At the r²SCAN+rVV10 level, triclinic C₁₆H₁₂N₂O₄PbS [P-1, triclinic] shows a bulk modulus K of 19 GPa.